RbTbSe2 (R-3m, #166) / DFT (PBEsol) / unit cell volume (hexagonal axes, 12 atoms) 357.4 Å³
Na2ZnTiO4 (C2221) / hybrid DFT (HSE06) / unit cell volume (32 atoms) 455.0 Å³
CaPt3P2F2 (P1, #1) / DFT (r2SCAN) / unit cell volume (16 atoms) 256.6 Å³ / volume per atom 16.04 Å³
Ru2FeBi (Fm-3m, #225) / DFT (r2SCAN) / unit cell volume 253.1 Å³ / number of formula units Z 4
WC-type niobium(III) nitride / DFT (PBE) / unit cell volume 21.74 Å³ / number of formula units Z 1
zincblende cadmium(II) selenide / DFT (r2SCAN) / unit cell volume 231.3 Å³ / number of atoms in the cell 8
ThAu2Sn (Fm-3m, #225) / DFT (r2SCAN) / unit cell volume (Z = 4) 368.3 Å³ / volume per atom 23.02 Å³
In2AlSb3 (P3m1, #156) / DFT (r2SCAN) / unit cell volume 398.3 Å³ / number of atoms in the cell 12
GaGeSbTe4 (I-4m2) / DFT (PBEsol) / unit cell volume (Z = 2) 398.4 Å³ / volume per atom 28.46 Å³
SmRuGe (P4/nmm, #129) / DFT (r2SCAN) / unit cell volume 123.6 Å³ / number of atoms in the cell 6
CaCdNb4O12 (C2/m, #12) / PET-OMAD-S (machine-learned potential) / unit cell volume 463.0 Å³ / number of atoms in the cell 36 / volume per atom 12.86 Å³
Ga3TiO6 (R-3m, #166) / r²SCAN+U / unit cell volume (hexagonal axes) 342.3 Å³ / number of atoms in the cell 30